Simulation summary

Crystal & Space group & Method & Remark & Result \\
\hline
LiInPb2 & P4/mmm & r2SCAN meta-GGA & - & volume of the unit cell (4 atoms) 105.0 Å³; volume per atom 26.24 Å³ \\
VMo2NbO8 & #10 & r2SCAN meta-GGA & - & unit cell volume (12 atoms) 130.2 Å³ \\
Zr3Rh2PdAl3 & #189 & GGA-PBEsol & - & unit cell volume (Z = 1) 152.8 Å³; volume per atom 16.98 Å³ \\
IrPtPd4Au2 & I4/mmm & PET-OMat-S (machine-learned potential) & - & unit cell volume 253.2 Å³; number of atoms in the cell 16 \\
MgCoSi & #129 & r2SCAN meta-GGA & - & cell volume V 86.70 Å³; number of formula units Z 2 \\
LiVF6 & #12 & r2SCAN meta-GGA & - & unit cell volume (16 atoms) 202.4 Å³ \\
AlB2-type ScZn2 & - & HSE06 hybrid DFT & - & unit cell volume 52.88 Å³; number of atoms in the cell 3; volume per atom 17.63 Å³ \\
Li2PbGeCl6 & #146 & PET-OMAD-S (machine-learned potential) & - & volume of the conventional unit cell (hexagonal axes) 705.4 Å³; number of atoms in the cell 30 \\
BaPbHgO2Br2 & #8 & SevenNet-l3i5 (machine-learned potential) & - & unit cell volume 373.2 Å³; number of atoms in the cell 14 \\
MoSiC2 & #186 & GGA-PBE & - & volume of the unit cell 93.92 Å³; number of atoms in the cell 8; volume per atom 11.74 Å³ \\
Co3Al2Si & #164 & r2SCAN meta-GGA & - & conventional cell volume (6 atoms) 65.82 Å³ \\
In3GaSe4 & #65 & MACE-MPA-0 (machine-learned potential) & - & unit cell volume (16 atoms) 406.4 Å³ \\
CdHTeF & #184 & r2SCAN meta-GGA & - & volume of the unit cell 1092 Å³; number of formula units Z 12 \\
K2Na3TlO4 & #58 & r2SCAN meta-GGA & - & conventional cell volume (Z = 4) 676.0 Å³ \\
rock-salt CdS & - & HSE06 hybrid DFT & - & volume of the conventional unit cell (8 atoms) 162.2 Å³; volume per atom 20.27 Å³ \\
LiPbBr3 & #62 & r2SCAN+rVV10 & - & unit cell volume 528.0 Å³; number of formula units Z 4 \\
TaCuPtPd & I-4m2 & GGA-PBEsol & - & volume of the unit cell (Z = 2) 115.9 Å³ \\
YbCl2 & #61 & DFT-LDA & - & cell volume V (24 atoms) 540.2 Å³; volume per atom 22.51 Å³ \\
Pb2SSe & #166 & PET-OMAD-S (machine-learned potential) & - & volume of the unit cell (hexagonal axes) 324.6 Å³; number of formula units Z 3 \\
Fe3Al8 & Cmcm & r2SCAN meta-GGA & - & unit cell volume 609.0 Å³; number of atoms in the cell 44 \\
La3ScSb2As3 & #193 & r2SCAN meta-GGA & - & volume of the unit cell 475.7 Å³; number of formula units Z 2 \\
Ag8CuBi3 & P3m1 & HSE06 hybrid DFT & - & cell volume V (12 atoms) 254.4 Å³ \\
orthorhombic CaSnO3 & - & r2SCAN+U & - & unit cell volume 247.4 Å³; number of atoms in the cell 20; volume per atom 12.37 Å³ \\
Pu2N2Te & #139 & r2SCAN meta-GGA & - & conventional cell volume 194.3 Å³; number of formula units Z 2 \\
TiMo3B4 & #25 & GAM & - & volume of the conventional unit cell 79.55 Å³; number of formula units Z 1; volume per atom 9.943 Å³ \\
Sc4Fe3CuSn4 & Pm & r2SCAN meta-GGA & - & unit-cell volume 231.4 Å³; number of formula units Z 1; volume per atom 19.28 Å³ \\
CuAu-ordered Ga2AsP & - & GGA-PBEsol & - & unit-cell volume (4 atoms) 85.31 Å³ \\
Mn4Pd5Pt4 & #87 & r2SCAN meta-GGA & - & volume of the conventional unit cell (26 atoms) 386.6 Å³ \\
Ba6NiMn & P-31c & GGA-PBEsol & not the ground state & unit cell volume (Z = 2) 730.2 Å³ \\
ZrSi2O6 & #21 & GGA-PBE & - & cell volume V 314.0 Å³; number of atoms in the cell 18 \\
U2RuC2 & #139 & DFT-LDA & - & unit cell volume (Z = 2) 139.7 Å³ \\
TaNb2Co2Mo & #65 & SG4 & - & cell volume V 175.2 Å³; number of atoms in the cell 12; volume per atom 14.60 Å³ \\